Calculated properties

With MACE-MPA-0 (machine-learned potential), we obtain for HfTiZr2Se2Te6 in P1, no. 1 (remark: doubtful: it includes the strain energy of another functional's geometry) a mixing enthalpy with respect to Cm HfZrSeTe3 and Cm TiZrSeTe3 of 2.101 meV/atom.